Calculated properties

## BaPo (Fm-3m)
HSE results
calculated minimum direct energy gap: 2.54 eV

## Sr2CaGeH2 (Cmcm)
r²SCANh results
calculated minimum direct energy gap: 1.09 eV
mass per unit volume: 3.37 g/cm³
energy relative to competing phases: 63 meV per atom

## MnFe2NbO6 (P1)
r²SCAN results
calculated minimum direct energy gap: 0.78 eV

## ordered TlBr0.5Cl0.5 (I41md)
HSE results
calculated minimum direct energy gap: 2.92 eV

## BaSiO3 (Pna21)
HSE results
calculated minimum direct energy gap: 6.47 eV
mass per unit volume: 4.37 g/cm³
energy relative to competing phases: 24 meV per atom
expt.: BaSiO3 (orthorhombic, P212121): density = 4.399 g/cm³ (298 K)

## Zn3CoScO6 (R3m)
r²SCAN+U results
calculated minimum direct energy gap: 0.58 eV

## LuCu5S4 (P2/c)
r²SCAN results
calculated minimum direct energy gap: 1.58 eV

## KLiWO4 (P63)
HSE results
calculated minimum direct energy gap: 6.20 eV
mass per unit volume: 3.85 g/cm³
energy relative to competing phases: 12 meV per atom

## wurtzite CuH
HSE results
calculated minimum direct energy gap: 2.43 eV

## (C6H8O4)(Br2) (P-1)
r²SCAN+D4 results
calculated minimum direct energy gap: 2.41 eV

## Li3Al2Nb3O12 (R3)
HSE results
calculated minimum direct energy gap: 4.77 eV

## C3N4 (I-42m)
HSE results
calculated minimum direct energy gap: 4.31 eV